| Compound | Space group | Case | Functional | Remark | Result |
|---|---|---|---|---|---|
| La$_{5}$Mg$_{24}$ | I-43m | - | r2SCAN | - | bulk modulus B$_{0}$ 35 GPa |
| V6W5Mo | Immm | - | r2SCAN | - | average imaginary part of the interband relative permittivity (800–2500 nm) 26 |
| In$_{4}$AlS$_{6}$ | Cc | - | r²SCAN+rVV10 | - | shear modulus G 13.0 GPa; elastic modulus (E) 34.8 GPa; Poisson ratio (ν) 0.33; ρ 4.05 g cm⁻³; bulk modulus (K) 34.2 GPa; universal anisotropy 0.69 |
| Ba2Y2O5 | C2/m | electrons | HSE06 + SOC | - | Seebeck coefficient at 600 K and a carrier concentration of 1e+18 cm⁻³ -600 μV/K; Seebeck coefficient at 600 K and a carrier concentration of 1e+19 cm⁻³ -402 μV/K; Seebeck coefficient at 600 K and a carrier concentration of 1e+20 cm⁻³ -212 μV/K; Seebeck coefficient at 600 K and a carrier concentration of 1e+21 cm⁻³ -71 μV/K |
| Al$_{2}$O$_{3}$ glass | - | Al vacancy (V$_\text{Al}$), site-averaged | HSE06 | this method missed its lab check; a learned potential made the glass | vertical charge transition level above the VBM, charge -2 to -3 4.37 eV; unrelaxed charge transition level, energy below E$_{CBM}$, -2 → -3 in the -2 geometry 1.10 eV; vertical charge transition level above the VBM, charge -3 to -2 1.11 eV; unrelaxed charge transition level, energy below E$_{CBM}$, -3 → -2 in the -3 geometry 4.44 eV |
| Tm3AsS2 | Immm | - | r²SCAN with the coupling to phonons | - | Sommerfeld coefficient γ (r2SCAN, SOC-corrected where applicable) 6.76 mJ/(mol K²) |
| BeCu$_{2}$SiS$_{4}$ | I-42m | - | optB88-vdW | doubtful: it includes the strain energy of another functional's geometry | enthalpy of formation -0.74 eV per atom |
| YGe contact on Si(110) | - | - | r2SCAN | - | interfacial energy per unit area (γ$_{int}$) -0.15 J/m^2 |
| MgIn$_{2}$P$_{2}$ | P6$_{3}$/mmc | - | r2SCAN | without LO-TO splitting | highest phonon wavenumber at q = 0 (without LO–TO splitting) 300 cm^-1 |
| Y$_{2}$Ni$_{2}$Al | C2/c | - | r2SCAN | - | electric field gradient V$_{zz}$ at Al -1.10 ×10²¹ V/m²; EFG asymmetry (Al) 0.53; magnitude of C$_{Q}$(Al) 3.89 MHz; highest nuclear quadrupole resonance frequency of aluminum 1.11 MHz |
| NiAsF | P21 | - | r²SCAN and PBEsol+U | - | 46 component of the elastic stiffness tensor in Voigt notation -3.9 GPa |
| Mn2FeInN | P4/mmm | - | LDA | doubtful | volume 10.8 Å^3/atom |
| RhPd$_{2}$In$_{4}$ | I4/mmm | - | r2SCAN | - | Drude plasma energy ħΩ_p 6.12 eV; root-mean-square Fermi velocity 7.36 ×10⁵ m/s; ρ·λ 10.4 ×10⁻¹⁶ Ω m²; ħω_p,min 5.92 eV; Drude plasma energy (maximum over directions) 6.50 eV; product of resistivity and electron mean free path along the most favourable axis 9.79 ×10⁻¹⁶ Ω m² |
| Y3RhAu2Zn3 | P-62m | - | r2SCAN | - | volume 20.1 Å^3/atom |
| monolayer HfSe2 on Nb(110) | - | - | r²SCAN+rVV10 with HSE06 band edges | this method failed a lab check: a barrier's change between two contacts, against spectra | barrier height Φ$_{Bn}$ 0.184 eV; barrier height Φ$_{Bp}$ 0.952 eV |
| Y$_{3}$O$_{3}$S | R-3 | - | GW (G0W0@r²SCAN) | - | calculated band gap 1.83 eV |